Computed values

Calculations on BiInTe2 (bismuth indium telluride) (R3m, rhombohedral) with r2SCAN+rVV10 (remark: without LO-TO splitting) yield a highest phonon wavenumber at q = 0 (without LO–TO splitting) of 121 cm^-1.
Calculations on C4H6CdN8S2 (P2_1/c, monoclinic) with HSE06 hybrid DFT yield a computed lowest direct bandgap of 4.32 eV and a computed Eg (with SOC) of 4.26 eV.
With r2SCAN+rVV10, we obtain for beta-silver(I) iodate a first-order pressure coefficient of the electronic gap of -10.9 meV/GPa, a computed derivative of the band gap with respect to ln V of 0.46 eV, a computed direct band gap deformation potential ∂Eg,dir/∂ln V of 0.08 eV and a bulk modulus under hydrostatic loading of 41.9 GPa.
Calculations on LaMg2Si2 (I4/mmm) with r2SCAN meta-GGA (remark: metallic, and in good metals electrons carry most of the heat) yield an electron thermal conductivity ke at 300 K (WF law) of 33 W/mK, a K/G of 1.48, a longitudinal sound velocity of 5.93 km/s, a transverse elastic wave velocity vt of 3.54 km/s, an average speed of sound of 3.92 km/s, a Debye temperature of 419 K and a minimum lattice thermal conductivity κ_min of 0.93 W/mK.
With r2SCAN + spin-orbit coupling, we obtain for ordered BeGeAs1.5P0.5 (C2, monoclinic) (remark: The undoped crystal's own electrons and holes change the coefficient by 10 μV/K or more up to 10¹⁸ per cm³ at 900 K, and the second set's often at heavier doping and lower temperature too. Those values hang on the gap, and on giving electrons and holes the same relaxation time. r2SCAN usually makes a gap too narrow. HSE06 gives these bands a gap of 1.24 eV) a Seebeck coefficient along the maximum-conductivity direction at zero doping and T = 600 K of 110 μV K⁻¹, a Seebeck coefficient along the maximum-conductivity direction at zero doping and T = 900 K of 72 μV K⁻¹, an undoped Seebeck coefficient along the second-best conducting direction at 600 K of -15 μV K⁻¹, an undoped Seebeck coefficient along the second-best conducting direction at 900 K of 8 μV K⁻¹, a S (undoped, third-best conducting axis, 600 K) of 75 μV K⁻¹ and a S (undoped, third-best conducting axis, 900 K) of 104 μV K⁻¹.
Calculations on TiSnS2Se2 (P-3m1) with r2SCAN+D3(BJ) (remark: without LO-TO splitting) yield a highest phonon wavenumber at q = 0 (without LO–TO splitting) of 328 cm^-1.
Calculations on Sn_Zr in zirconium orthogermanate (ZrGeO4) (C2/c, monoclinic) (1 in 4) with DD-r2SCANH yield a computed largest eigenvalue gap in the neighborhood of the Fermi level of 5.430 eV and a computed gap between the highest occupied and lowest unoccupied levels of 5.430 eV.
With r2SCAN meta-GGA, we obtain for CeNiNpS4 (cerium nickel neptunium sulfide) (P2_1/m, monoclinic) a ΔHf of -1.72 eV per atom.
With r2SCAN+rVV10 with HSE06 band edges, we obtain for F-43m BeTe(110) on I-42d CdSiAs2(110), fit 3 (remark: this method missed its lab check) an Ev(BeTe) - Ev(CdSiAs2) of -0.19 eV and an Ec(BeTe) - Ec(CdSiAs2) of 0.74 eV.
With r2SCAN meta-GGA, we obtain for Al0.58Si0.29B0.13O1.645 glass (remark: a learned potential made the glass) a static relative permittivity of 6.151.
With r2SCAN+rVV10, we obtain for C12H30N4O4 (P-1, triclinic) an occupation n_2p per C atom of 2.8, a C 2p-band center vs. VBM (occupied states) of -3.97 eV, an occupation n_1s per H atom of 0.7, a H 1s-band center vs. VBM (occupied states) of -4.78 eV, an occupation n_2p per O atom of 4.8 and an O 2p-band center vs. VBM (occupied states) of -2.86 eV.
Calculations on NaGaCr4S8 (F-43m) with r2SCAN shifted to the HSE06 gap yield a direct absorption coefficient at 589 nm of 0.00 per μm and a limiting efficiency of a 0.5-micrometre-thick solar cell based on the direct absorption spectrum of 16.1 %.